Compound & Symmetry & Functional & Result \\
\hline
hexagonal SrTlIO$_6$ & P-6c2 & r²SCAN & unit cell volume (Z = 2) 278.8 Å³ \\
tetragonal Al$_4$CuAg & P4/mcc & r²SCAN & unit cell volume 191.1 Å³; number of formula units Z 2; volume per atom 15.92 Å³ \\